When AlNi in P2₁3 is calculated with MACE-MPA-0 (machine-learned potential), the cell volume V (8 atoms) is 98.19 Å³.
When Al₆WZr in P4/mmm is calculated with DFT-PBEsol, the cell volume V is 127.2 Å³, the number of formula units Z is 1 and the volume per atom is 15.90 Å³.
We ran r2SCAN+rVV10 on KAgCu2Cl4 in I222 and found that its cell volume V is 373.1 Å³, its number of formula units Z is 2 and its volume per atom is 23.32 Å³.
When Cu₃Ni in Imm2 is calculated with DFT-r2SCAN, the cell volume V (8 atoms) is 89.20 Å³.
We ran DFT-r2SCAN on Ga₂O₉Y₄ in P2₁/c and found that its cell volume V (Z = 4) is 841.2 Å³.
We ran DFT-PBE on CaMgOS in Pmmm and found that its cell volume V is 75.92 Å³, its number of formula units Z is 1 and its volume per atom is 18.98 Å³.
When delafossite CuInO2 in R-3m is calculated with DFT (LDA), the cell volume V (hexagonal axes) is 160.8 Å³ and the number of formula units Z is 3.
When CdCu3O4 in P3m1 is calculated with DFT-PBE, the cell volume V is 102.3 Å³ and the number of formula units Z is 1.